DFT results

At the r2SCAN+rVV10 level, La2GeSb in P42/mmc shows a magnetic moment of 0.00 μB per formula unit.